First-principles data

crystal  symmetry  theory  result
Te6O11Cl2  P21  r²SCAN+D4  cell volume (Z = 2) 648.3 Å³
MoTi  Cmmm  DFT (r2SCAN)  cell volume 63.43 Å³; number of formula units Z 2; volume per atom 15.86 Å³
Al2Ga2BSb5  R3m  DFT (LDA)  cell volume (hexagonal axes) 784.3 Å³; number of formula units Z 3
CuRh3Pr4  Pmm2  r²SCAN+rVV10  cell volume (8 atoms) 185.1 Å³; volume per atom 23.14 Å³
Ti2S3Se  P3m1  rev-vdW-DF2  cell volume 119.5 Å³; number of formula units Z 1
TlCu7  Fm-3m  DFT (LDA)  cell volume 397.1 Å³; number of formula units Z 4; volume per atom 12.41 Å³
tin tungstate  I41md  DFT (r2SCAN)  cell volume 288.2 Å³; number of formula units Z 4; volume per atom 12.01 Å³
Re2SiGe  P21  DFT-PBEsol  cell volume 112.4 Å³; number of formula units Z 2; volume per atom 14.05 Å³